Computed values

Calculations on Y<sub>3</sub>InTe (P2<sub>1</sub>/m) with r²SCAN+rVV10 yield an absorptive part ε<sub>2</sub> of the interband dielectric function averaged from 800 to 2500 nm of 26.
Calculations on TiTa5Mn4 (P4/mmm) with r2SCAN yield an absorptive part ε<sub>2</sub> of the interband dielectric function averaged from 800 to 2500 nm of 30.
With r2SCAN, we obtain for LaNiCuSi<sub>2</sub> (I-4m2) an absorptive part ε<sub>2</sub> of the interband dielectric function averaged from 800 to 2500 nm of 19.
Calculations on Ti<sub>4</sub>GaC<sub>2</sub>P (P-6m2) with r2SCAN yield an absorptive part ε<sub>2</sub> of the interband dielectric function averaged from 800 to 2500 nm of 21.
Calculations on Hf<sub>4</sub>SiTe<sub>5</sub> (C2/m) with r²SCAN+rVV10 yield an absorptive part ε<sub>2</sub> of the interband dielectric function averaged from 800 to 2500 nm of 12.
With r2SCAN, we obtain for Ti2Ta2NbC5 (R3m) an absorptive part ε<sub>2</sub> of the interband dielectric function averaged from 800 to 2500 nm of 22.
With r2SCAN, we obtain for La<sub>6</sub>CoRhPt<sub>2</sub> (R3) an absorptive part ε<sub>2</sub> of the interband dielectric function averaged from 800 to 2500 nm of 37.
With r2SCAN, we obtain for LuHfH<sub>4</sub> (P4/mmm) an absorptive part ε<sub>2</sub> of the interband dielectric function averaged from 800 to 2500 nm of 20.